crystal; symmetry; functional; result
AgPdCaSr; #216; r2SCAN; "mean Bader charge (Sr) 1.29 e; mean Bader charge (Ca) 1.34 e; mean Bader charge (Pd) -1.52 e; mean Bader charge (Ag) -1.11 e"
C₆H₁₆Br₄Cu₂N₂; #14; r2SCAN+rVV10; "mean Bader charge (N) -1.11 e; mean Bader charge (H) 0.17 e; mean Bader charge (Cu) 0.51 e; mean Bader charge (C) 0.17 e; mean Bader charge (Br) -0.63 e"
Al₈Au₄BaSi; #139; r2SCAN; "mean Bader charge (Ba) 1.21 e; mean Bader charge (Au) -3.36 e; mean Bader charge (Al) 1.77 e; mean Bader charge (Si) -1.96 e"
V₃Cr₂Li₅O₁₀; #2; r2SCAN+U; "mean Bader charge (Li) 0.90 e; mean Bader charge (Cr) 1.81 e; mean Bader charge (V) 1.90 e; mean Bader charge (O) -1.38 e"
Gd2Zr2O7; C2/m; r2SCAN; "mean Bader charge (Gd) 2.19 e; mean Bader charge (Zr) 2.59 e; mean Bader charge (O) -1.37 e"
SnAu₈Mg₂; #71; r2SCAN; "mean Bader charge (Mg) 1.65 e; mean Bader charge (Au) -0.52 e; mean Bader charge (Sn) 0.89 e"
Zn₂Rh₃W; #123; r2SCAN; "mean Bader charge (W) 0.87 e; mean Bader charge (Rh) -0.57 e; mean Bader charge (Zn) 0.42 e"
AgMn₄Ti₅; #123; r2SCAN; "mean Bader charge (Ti) 1.12 e; mean Bader charge (Mn) -1.18 e; mean Bader charge (Ag) -0.91 e"
SnAu₂Sc; #225; r2SCAN; "mean Bader charge (Sc) 1.65 e; mean Bader charge (Au) -1.04 e; mean Bader charge (Sn) 0.43 e"
RbPTeSe3; C2/m; r2SCAN+rVV10; "mean Bader charge (Rb) 0.82 e; mean Bader charge (P) 0.41 e; mean Bader charge (Te) 0.11 e; mean Bader charge (Se) -0.45 e"
Zr₂Li₆O₇; #15; r2SCAN; "mean Bader charge (Li) 0.89 e; mean Bader charge (Zr) 2.62 e; mean Bader charge (O) -1.51 e"
FeSc₆As₂; #189; r2SCAN; "mean Bader charge (Sc) 1.28 e; mean Bader charge (Fe) -3.39 e; mean Bader charge (As) -2.15 e"
GaAu₄Ba; #12; r2SCAN; "mean Bader charge (Ba) 1.39 e; mean Bader charge (Au) -0.49 e; mean Bader charge (Ga) 0.56 e"
ScY₃Ge₂C; #71; r2SCAN; "mean Bader charge (Y) 1.70 e; mean Bader charge (Sc) 1.58 e; mean Bader charge (Ge) -2.22 e; mean Bader charge (C) -2.25 e"
Pt₆Rh₅Nb; #71; r2SCAN; "mean Bader charge (Nb) 1.68 e; mean Bader charge (Rh) 0.08 e; mean Bader charge (Pt) -0.35 e"
PTeSe3; P21/c; r2SCAN+rVV10; "mean Bader charge (P) 0.40 e; mean Bader charge (Te) 0.43 e; mean Bader charge (Se) -0.28 e"
Rh₂Ca; #194; r2SCAN; "mean Bader charge (Ca) 1.33 e; mean Bader charge (Rh) -0.67 e"
CuSbSe₂ (copper antimony diselenide); #6; r2SCAN+rVV10; "mean Bader charge (Cu) 0.41 e; mean Bader charge (Sb) 0.91 e; mean Bader charge (Se) -0.66 e"
Mg3Pt2; Immm; r2SCAN; "mean Bader charge (Mg) 1.57 e; mean Bader charge (Pt) -2.36 e"
HgCaK₂Sb₂; #72; r2SCAN+rVV10; "mean Bader charge (K) 0.76 e; mean Bader charge (Ca) 1.34 e; mean Bader charge (Hg) -0.24 e; mean Bader charge (Sb) -1.31 e"
C₁₀H₁₀F₆N₂PPd; #2; r2SCAN+rVV10; "mean Bader charge (N) -1.35 e; mean Bader charge (H) 0.16 e; mean Bader charge (Pd) 0.47 e; mean Bader charge (C) 0.16 e; mean Bader charge (P) 4.00 e; mean Bader charge (F) -0.83 e"
La2NiPdO6; P21/c; r2SCAN+U; "mean Bader charge (La) 2.17 e; mean Bader charge (Ni) 1.35 e; mean Bader charge (Pd) 1.42 e; mean Bader charge (O) -1.18 e"
Li₇N₄H₅; #33; r2SCAN; "mean Bader charge (Li) 0.87 e; mean Bader charge (N) -1.83 e; mean Bader charge (H) 0.24 e"
FeKB₄O₆F₃; #14; r2SCAN+U; "mean Bader charge (K) 0.92 e; mean Bader charge (Fe) 1.55 e; mean Bader charge (B) 2.45 e; mean Bader charge (O) -1.61 e; mean Bader charge (F) -0.87 e"